Computed values

formula & symmetry & theory & result \\
\hline
Ti4CBi2 & Pbam, #55 & r²SCAN & formation energy relative to the convex hull 69 meV atom⁻¹; cohesive energy per atom 4.84 eV/atom; Fermi-level density of states 0.70 per eV per atom; Sommerfeld constant without mass enhancement 11.55 mJ/(mol K²); crystal density 7.96 g/cm3; formation energy with SOC -0.402 eV/atom \\
Ca2YS3 & Immm, #71 & r²SCAN & formation energy relative to the convex hull 21 meV atom⁻¹; cohesive energy per atom 5.23 eV/atom; Fermi-level density of states 0.28 per eV per atom; Sommerfeld constant without mass enhancement 3.96 mJ/(mol K²); crystal density 3.31 g/cm3 \\